Simulation summary

| Crystal | Space group | Case | Method | Remark | Result |
|---|---|---|---|---|---|
| Li4In3RhO8 | #166 | - | DFT-r2SCAN | - | bandgap (r2SCAN, SOC not included) 2.18 eV |
| C15H8F5NO3 | P21 | - | r²SCAN+rVV10 | - | mean Bader atomic volume of carbon 8.9 Å^3; mean Bader atomic volume of hydrogen 6.2 Å^3; mean Bader atomic volume of oxygen 15.6 Å^3; mean Bader atomic volume of nitrogen 15.2 Å^3; mean Bader atomic volume of fluorine 14.9 Å^3 |
| Cs2PaF6 | #164 | - | r²SCAN+rVV10 | - | bulk modulus 27 GPa |
| K2Mg5Sn3 | I4/mmm | - | r²SCAN with spin–orbit coupling | The undoped crystal's own electrons and holes change the coefficient by 10 μV/K or more up to 10²¹ per cm³ at 300 K, up to 10²¹ at 600 K and up to 10²¹ at 900 K, and the second set's often at heavier doping and lower temperature too. Those values, of which some even have their sign reversed, hang on the overlap, and on giving electrons and holes the same relaxation time. r2SCAN can close a real gap. HSE06 gives these bands no gap | 300 K conductivity-to-relaxation-time ratio (undoped) 25 ×10¹⁸ per Ω m s; 600 K conductivity-to-relaxation-time ratio (undoped) 34 ×10¹⁸ per Ω m s; 900 K conductivity-to-relaxation-time ratio (undoped) 44 ×10¹⁸ per Ω m s |
| Ca2Fe3RhAs4 | #132 | double counting: fixed, bands: r2scan, kelvin: 600 | r²SCAN+DMFT at 600 K with a fixed double counting, paramagnetic | - | charge gap of the paramagnetic DMFT solution 0.0 eV; max. long-lived local moment mz (DMFT, PM phase) 0.71 Bohr magnetons; maximum DMFT instantaneous local moment √⟨m_z²⟩ 1.98 Bohr magnetons |
| Ca3(BH4)3(BO3) | Cmc21 | - | DFT-r2SCAN | - | bulk modulus 50 GPa |
| Mg5Zn | R32 | Hg substituting for Zn, 1 in 8 | PET-OMAD-S (machine-learned potential) | - | ΔE_sub -0.65 eV |
| Ba4Ir2O9 | P-3m1 | (10-10) surface, ending in half a plane of O over O | DFT-r2SCAN | - | WF 4.65 eV |